DFT results

* LaMnCo2 in R-3m, No. 166: DFT (PBEsol) elastic constant C12 62.09 GPa, elastic constant C13 60.08 GPa, elastic constant C33 143.2 GPa, elastic constant C44 17.40 GPa, largest spin moment on one atom 2.053 μB, Poisson's ratio (Hill average) 0.335
* Hf8Ru3Pd in P4/mmm, No. 123: r2SCAN meta-GGA (remark: doubtful) elastic constant C12 80.60 GPa